Y<sub>2</sub>ZnTe<sub>4</sub> [Pnma, No. 62] was studied in r2SCAN+rVV10, where its energy above hull equals 40 meV/atom, its cohesive energy equals 4.23 eV/atom, its density equals 5.36 g/cm³ and its formation energy with spin-orbit coupling equals -1.307 eV/atom.
In<sub>2</sub>GaPuBr<sub>6</sub> [R3, No. 146] was studied in r2SCAN+rVV10, where its energy above hull equals 86 meV/atom, its cohesive energy equals 3.21 eV/atom, its density equals 4.85 g/cm³ and its formation energy with spin-orbit coupling equals -1.103 eV/atom.
Within r2SCAN+U, HgUBr6 [P-1] is found to have an energy above hull of 49 meV/atom and a density of 5.60 g/cm³.
Within r2SCAN meta-GGA, CaPdO3 [Pnma] is found to have an energy above hull of 41 meV/atom, a cohesive energy of 4.59 eV/atom and a density of 5.65 g/cm³.
CdGe<sub>2</sub>O<sub>5</sub> [P-1, No. 2] was studied in r2SCAN meta-GGA, where its energy above hull equals 7 meV/atom, its cohesive energy equals 4.58 eV/atom and its density equals 6.24 g/cm³.
Within r2SCAN meta-GGA, KPbBrF<sub>2</sub> [Cmcm, No. 63] is found to have an energy above hull of 0.0 meV/atom, a cohesive energy of 3.70 eV/atom, a density of 5.34 g/cm³ and a formation energy with spin-orbit coupling of -2.281 eV/atom.
HfVO4F [C2/m] was studied in r2SCAN meta-GGA, where its energy above hull equals 10 meV/atom, its cohesive energy equals 6.53 eV/atom, its density equals 5.58 g/cm³ and its formation energy with spin-orbit coupling equals -3.205 eV/atom.
FeW<sub>2</sub>Cl<sub>10</sub> [C2/c, No. 15] was studied in r2SCAN+U+rVV10, where its energy above hull equals 21 meV/atom and its density equals 4.09 g/cm³.
LaFe12O19 [P63/mmc] was studied in r2SCAN+U, where its energy above hull equals 24 meV/atom and its density equals 5.35 g/cm³.
Within r2SCAN+rVV10, RbLaPuCl6 [P-31c] is found to have an energy above hull of 101 meV/atom, a cohesive energy of 4.33 eV/atom, a density of 3.62 g/cm³ and a formation energy with spin-orbit coupling of -2.449 eV/atom.
Ag<sub>2</sub>PbSnF<sub>8</sub> [P2/m, No. 10] was studied in r2SCAN meta-GGA, where its energy above hull equals 42 meV/atom, its cohesive energy equals 3.72 eV/atom, its density equals 6.29 g/cm³ and its formation energy with spin-orbit coupling equals -2.111 eV/atom.
Within r2SCAN+U, Tl2MnF6 [Fm-3m] is found to have an energy above hull of 6 meV/atom, a density of 6.28 g/cm³ and a formation energy with spin-orbit coupling of -2.351 eV/atom.